Calculated properties

Task: estimate the r2SCAN result for HoWB4 [Pbam].
Answer: average volume per atom 10.5 Å³/atom